Computed values

Task: estimate the r2SCAN+rVV10 result for tetragonal ZnIn2SnSb4 (space group I-42m, tetragonal).
Answer: absolute value of eQV_zz/h at the indium nucleus 16.3 MHz, highest ν_NQR(In) 2.72 MHz, tin electric field gradient (Vzz) 0.94 ×10²¹ V/m², Sn quadrupolar asymmetry parameter ηQ 0.00, antimony electric field gradient (Vzz) 18.6 ×10²¹ V/m² and Sb quadrupolar asymmetry parameter ηQ 0.53

Task: estimate the r2SCAN result for monoclinic CaAu11Ga (space group C2/m, monoclinic).
Answer: absolute value of eQV_zz/h at the gallium nucleus 40.4 MHz and highest ν_NQR(Ga) 20.4 MHz